KAg2SbSe4 (I-42m); PET-OMat-S (machine-learned potential); E_f -0.37 eV/atom
Ta5W4Mo (P4/mmm); HSE; E_f -0.12 eV/atom
AgHg2InS4 (#8); r²SCAN+rVV10; E_f -0.36 eV/atom
Sc4RhCu2Ag (#166); r²SCAN; E_f -0.46 eV/atom
NiZnAs (#216); AM05 (remark: doubtful: it includes the strain energy of another functional's geometry); E_f -0.15 eV/atom
CuCd2GaS4 (#8); r²SCAN; E_f -0.69 eV/atom
W2MoTe4Se2 (#156); r²SCAN+rVV10; E_f -0.29 eV/atom
Au3PS4 (P-43m); PET-OMAD-S (machine-learned potential); E_f 0.04 eV/atom
K5Pd7Sc5Te19 (#156); GGA-PBEsol; E_f -0.82 eV/atom
Y5Co2Te (#140); r²SCAN; E_f -0.41 eV/atom
CuAuO2 (#12); r²SCAN; E_f -0.46 eV/atom
NaLiZnS2 (P3m1); r²SCAN+D3(BJ) (remark: doubtful: it includes the strain energy of another functional's geometry); E_f -1.32 eV/atom